[SevenNet-0 (machine-learned potential)] GaIn4As2Sb3 (I-4m2): cell volume (20 atoms) = 646.5 Å³
[PBE] thortveitite (Sc2Si2O7): cell volume = 260.1 Å³, number of formula units Z = 2
[LDA] YLaO3 (P3m1): unit-cell volume (Z = 1) = 71.75 Å³, volume per atom = 14.35 Å³
[PET-MAD-S 1.6 (machine-learned potential)] Sn2AgAs3 (Cc): volume of the conventional unit cell = 669.6 Å³, number of formula units Z = 4
[r²SCAN+rVV10] H2Ca2O3 (P-3m1): unit cell volume = 82.19 Å³, number of atoms in the cell = 7
[PET-OMAD-S (machine-learned potential)] B8P5Sb3 (Pm): volume of the conventional unit cell = 218.7 Å³, number of atoms in the cell = 16
[r²SCAN+U+rVV10] MnBiF6 (P2_1/m): unit cell volume (Z = 2) = 207.7 Å³, volume per atom = 12.98 Å³
[GFN1-xTB (tight binding)] CdPb3SeTe3 (Cm): unit cell volume (16 atoms) = 458.8 Å³, volume per atom = 28.68 Å³
[r²SCANh] GaSi3C3N (Pm): unit-cell volume = 83.60 Å³, number of atoms in the cell = 8, volume per atom = 10.45 Å³
[r2SCAN] La5Ge3Se (P6_3/mcm): unit cell volume = 524.3 Å³, number of atoms in the cell = 18
[PBEsol] RbIF (I4/mmm): cell volume = 356.1 Å³, number of atoms in the cell = 12
[r2SCAN] KMoO6P (Fddd): unit cell volume = 2137 Å³, number of formula units Z = 16